Simulation summary

W2CoRuCu3Ni (C2/m) by GAM -> unit-cell volume 208.6 Å³, number of atoms in the cell 16, volume per atom 13.04 Å³
LaNiSi2 (Cmcm, orthorhombic) by DFT (r2SCAN) -> unit-cell volume 287.6 Å³, number of atoms in the cell 16